DFT results

CaSc2O3 (space group P-3m1) by r²SCAN => net magnetic moment 0.00 μB per formula unit